- amorphous Te₇₁As₂₉: r2SCAN+rVV10 (remark: a learned potential made the glass; its conductivities tend to be high) Cahill-Pohl lower limit to the thermal conductivity at 300 K 0.23 W/(m·K), high-temperature k_min from the Cahill model 0.23 W/(m·K), compressional wave velocity 2.14 km/s, S-wave velocity 1.13 km/s